Calculated properties

With r2SCAN, we obtain for In4GaP5 (space group I-4) (on the lattice of In4GaAs5) a ⟨d_NN⟩ of 2.549 angstrom and a ⟨d_NN⟩ (P site, 4-fold coordination) of 2.608 angstrom.
Calculations on Ti4Mn3Rh (space group P4/mmm) with r2SCAN-L yield a 589 nm reflectivity of 59.02 %, an index of refraction n for 589 nm light of 4.680, an absorption index k at 589 nm of 3.663, an index of refraction n for 193 nm light of 0.750 and an absorption index k at 193 nm of 2.376.
Calculations on Ho2RuB6 (holmium ruthenium boride) (space group Pbam, #55) with r2SCAN yield a small-sphere absorption in water over the 400–700 nm range of 11 μm²/μm³ and a small-sphere absorption in water over the 700–1350 nm range of 2.9 μm²/μm³.
Calculations on Pt7Co (space group Fm-3m) (on the lattice of Ru7Co) with HISS yield a density of states within about 0.2 eV of the Fermi energy of 0.393 states/eV per atom, a spin polarization near the Fermi level of -3.33 % and a largest local magnetic moment (spin contribution) of 2.433 μB.
With r2SCAN, we obtain for ZrMoO5 (zirconium molybdenum oxide) (space group C2/c, #15) a bulk modulus of 37 GPa.
Calculations on Ag2Sn3PbAs6 (silver tin lead arsenide) (space group P1, #1) with r2SCAN+rVV10 (remark: doubtful: it includes the strain energy of another functional's geometry) yield a ΔH_f of 0.0 eV per atom.
Calculations on LiVTiSe4 (lithium vanadium titanium selenide) (space group Cm, #8) with HSE06 (remark: doubtful: it includes the strain energy of another functional's geometry) yield a ΔH_f of -1.3 eV per atom.
Calculations on Ga on Ge's site in kyanite-type Al2GeO5 (space group P-1) (site 2i at 0.21 0.7 0.07) with r2SCAN with HSE06 band edges (remark: further charges may be stable) yield a number of unpaired electrons per defect of charge 0 of 1 and a number of unpaired electrons per defect of charge -1 of 0.00.
Calculations on Im-3m Nb(110) on P42/mnm CrO2(100) with r2SCAN+rVV10 yield a W_sep of 4.40 J m⁻², a d_min (film–substrate) of 2.03 angstrom and a contact potential difference Φ(Nb) − Φ(CrO2) of -1.70 eV.
With r2SCAN, we obtain for a P-on-N substitution (P_{N}) in c-BN (1 out of 27) a cell parameter a of 3.654 angstrom, an average nearest-neighbor distance at the 4-coordinate dopant site of 1.769 angstrom and a volumetric strain based on volume per atom of 3.475 %.
Calculations on ScBeB (scandium beryllium boride) (space group P6_3/mmc, #194) with r2SCAN yield a ΔH_f of -0.4 eV per atom.
With r2SCAN with HSE06 band edges, we obtain for the Zn self-interstitial (Zn_{i}) in ZnO (zinc oxide) (at the allowed chemical potentials that minimize its formation energy) (remark: further charges may be stable) a formation energy at the VBM for charge state +2 of -1.72 eV and a formation energy at the VBM for charge state 0 of 3.17 eV.
With HSE06, we obtain for Cr2O(PO4) (space group C2/c, #15) a largest absolute integrated magnetization in any Cr atomic sphere of 3.07 μB.
With r2SCAN+rVV10, we obtain for ZnC4N2H4I2 (space group P2_1/m, #11) an electric field gradient (EFG) V_zz at zinc nuclei of 2.01 ×10²¹ V/m², a (V_xx − V_yy)/V_zz at the Zn site of 0.43, a magnitude of e²qQ/h at the Zn site of 5.93 MHz, a highest zero-field quadrupole resonance frequency of the Zn nuclei of 1.72 MHz, an electric field gradient (EFG) V_zz at nitrogen nuclei of -6.96 ×10²¹ V/m² and a (V_xx − V_yy)/V_zz at the N site of 0.37.
Calculations on intermetallic V3Cr4 (space group R3m, #160) with r2SCAN yield a computed band gap of 0.0 eV.
With r2SCAN, we obtain for La6Pb3O2 (lanthanum lead oxide) (space group I4/mmm, #139) a density of states within about 0.4 eV of the Fermi energy of 0.507 states/eV per atom.
With r2SCAN, we obtain for CaUV2O9 (calcium uranium vanadium oxide) (space group Pmn2_1, #31) a U 6d PDOS per atom integrated over occupied states of 1.6, a uranium 6d band centre (filled states only, valence band top at zero) of -3.07 eV, a U 5f PDOS per atom integrated over occupied states of 2.6, a uranium 5f band centre (filled states only, valence band top at zero) of -1.71 eV, a V 3d PDOS per atom integrated over occupied states of 2.9 and a vanadium 3d band centre (filled states only, valence band top at zero) of -3.00 eV.
When LaH2 (Fm-3m) is measured, the formation enthalpy is -201.3 kJ/mol, or -0.6954 eV/atom (cubic, 298 K). Calculations on fluorite-type LaH2 (space group Fm-3m, #225) with r2SCAN yield a ΔH_f of -0.7 eV per atom.
With r2SCAN, we obtain for KMoO2F3 (space group Imma) a magnitude of e²qQ/h at the Mo site of 3.64 MHz, a highest zero-field quadrupole resonance frequency of the Mo nuclei of 1.04 MHz, an electric field gradient (EFG) V_zz at oxygen nuclei of 6.01 ×10²¹ V/m², a (V_xx − V_yy)/V_zz at the O site of 0.09, a magnitude of e²qQ/h at the O site of 3.72 MHz and a highest zero-field quadrupole resonance frequency of the O nuclei of 1.11 MHz.
With r2SCAN, we obtain for intermetallic Mn2Co (space group C2/m, #12) an elastic stiffness constant C44 of 16.6 GPa, an elastic stiffness constant C55 of 114 GPa, an elastic stiffness constant C66 of 116 GPa, an elastic stiffness constant C15 of 4.0 GPa, an elastic stiffness constant C25 of 2.2 GPa and an elastic stiffness constant C35 of 1.3 GPa.
Calculations on ordered Ta2.75Nb0.25Cr (space group Pm-3m, #221) with PBEsol yield a cell volume per atom of 16 Å³/atom.
With r2SCAN+rVV10, we obtain for C6H3N2SBr (space group P-1, #2) an electric field gradient (EFG) V_zz at sulfur nuclei of 19.7 ×10²¹ V/m², a (V_xx − V_yy)/V_zz at the S site of 0.01, a magnitude of e²qQ/h at the S site of 33.0 MHz, a highest zero-field quadrupole resonance frequency of the S nuclei of 16.5 MHz, an electric field gradient (EFG) V_zz at bromine nuclei of 75.1 ×10²¹ V/m² and a (V_xx − V_yy)/V_zz at the Br site of 0.10.
With r2SCAN, we obtain for Re2O5F (space group P4/mmm, #123) a ΔH_f of -1.9 eV per atom.
With r2SCAN+rVV10, we obtain for Y2InAs (space group R-3m) an electric field gradient (EFG) V_zz at arsenic nuclei of 1.60 ×10²¹ V/m², a (V_xx − V_yy)/V_zz at the As site of 0.00, a magnitude of e²qQ/h at the As site of 12.0 MHz and a highest zero-field quadrupole resonance frequency of the As nuclei of 6.01 MHz.